We ran DFT-LDA on FeSi [P6/mmm] and found that its volume of the unit cell (Z = 3) is 73.74 Å³.
When Ni2ZrSc [Cmmm] is calculated with PET-OMat-S (machine-learned potential), the volume of the unit cell (Z = 2) is 129.5 Å³.
We ran DFT (PBEsol) on SrCa5O6 [C2/m] and found that its volume of the unit cell (24 atoms) is 338.2 Å³ and its volume per atom is 14.09 Å³.
We ran DFT (r2SCAN) on GaNi5Sc6 [Cmmm] and found that its volume of the unit cell (Z = 2) is 386.9 Å³.
We ran DFT (r2SCAN) on ZnY5SrS5 [P4/nmm] and found that its volume of the unit cell is 544.6 Å³ and its number of formula units Z is 2.
When HfZnO3 [R3c] is calculated with DFT (r2SCAN), the volume of the unit cell (hexagonal axes) is 346.2 Å³ and the number of formula units Z is 6.
When hexagonal La2O2S is calculated with PET-OMat-S (machine-learned potential), the volume of the unit cell is 99.46 Å³ and the number of atoms in the cell is 5.
When Rh2MgSc [P4/mmm] is calculated with DFT (r2SCAN), the volume of the unit cell is 62.44 Å³ and the number of atoms in the cell is 4.
When SbP5 [P2_1/m] is calculated with DFT (PBEsol), the volume of the unit cell is 242.1 Å³ and the number of atoms in the cell is 12.
We ran HSE06+D3 on Ga2TeS [P6_3mc] and found that its volume of the unit cell is 213.8 Å³, its number of formula units Z is 2 and its volume per atom is 26.73 Å³.
When Eu2H3I [P-3m1] is calculated with DFT (r2SCAN), the volume of the unit cell (6 atoms) is 110.9 Å³ and the volume per atom is 18.49 Å³.
When HfSe [I4_1md] is calculated with PET-OMat-S (machine-learned potential), the volume of the unit cell is 155.7 Å³ and the number of formula units Z is 4.
We ran DFT (PBEsol) on Ge [P43212] and found that its volume of the unit cell is 246.1 Å³ and its number of atoms in the cell is 12.
We ran DFT (r2SCAN) on HfIrGa [P-62m] and found that its volume of the unit cell (Z = 3) is 149.8 Å³.
When CuAu-ordered AlGaAs2 is calculated with GFN1-xTB (tight binding), the volume of the unit cell is 91.23 Å³ and the number of formula units Z is 1.
We ran DFT (r2SCAN) on Ag3Sb [Pmmn] and found that its volume of the unit cell is 155.7 Å³ and its number of atoms in the cell is 8.
We ran PET-OMat-S (machine-learned potential) on GaTlHf6N [F-43m] and found that its volume of the unit cell (36 atoms) is 689.4 Å³ and its volume per atom is 19.15 Å³.
When MnNb4C2 [Cmcm] is calculated with DFT (r2SCAN), the volume of the unit cell is 383.6 Å³ and the number of atoms in the cell is 28.
We ran r²SCAN+D3(BJ) on C2F6Hg2O6S2 [P-1] and found that its volume of the unit cell is 260.9 Å³, its number of formula units Z is 1 and its volume per atom is 14.49 Å³.
When CuRh2Mo [I4/mmm] is calculated with DFT (r2SCAN), the volume of the unit cell (8 atoms) is 108.8 Å³.
When CeK2TeO6 [Fm-3m] is calculated with DFT (r2SCAN), the volume of the unit cell is 577.6 Å³ and the number of atoms in the cell is 40.
When MnP-type PdGe is calculated with DFT (PBE), the volume of the unit cell is 132.8 Å³ and the number of atoms in the cell is 8.
When ZnMg3O4 [P4/mmm] is calculated with AM05, the volume of the unit cell is 76.78 Å³ and the number of formula units Z is 1.
When WZnBaF7 [P2_1/c] is calculated with r²SCAN+U, the volume of the unit cell (Z = 4) is 558.8 Å³ and the volume per atom is 13.97 Å³.